{"compound": "Ti3Re2Ge3", "space_group": "P63/mcm", "method": "PBEsol", "cell volume V (16 atoms) [Å³]": 243.5, "volume per atom [Å³]": 15.22}
{"compound": "WCoGe", "space_group": "P-62m", "method": "PBE", "unit cell volume (Z = 3) [Å³]": 122.6}
{"compound": "ScHfO", "space_group": "P4/nmm", "method": "r2SCAN+rVV10", "volume of the unit cell [Å³]": 88.46, "number of atoms in the cell": 6}
{"compound": "V12Ge3P", "space_group": "Pmmm", "method": "r2SCAN", "cell volume (Z = 1) [Å³]": 208.0}
{"compound": "SrMgS2O8", "space_group": "R-3", "method": "r2SCAN-L", "unit cell volume (hexagonal axes) [Å³]": 421.5, "number of formula units Z": 3}
{"compound": "YZnP", "space_group": "P-6m2", "method": "optPBE-vdW", "conventional cell volume (3 atoms) [Å³]": 56.60, "volume per atom [Å³]": 18.87}
{"compound": "SnPbSTe", "space_group": "R3m", "method": "r2SCAN", "volume of the conventional unit cell (hexagonal axes) [Å³]": 357.2, "number of formula units Z": 3}
{"compound": "Cs5Y6CuSe6S6", "space_group": "P321", "method": "r2SCAN+rVV10", "cell volume V [Å³]": 1445, "number of formula units Z": 2, "volume per atom [Å³]": 30.11}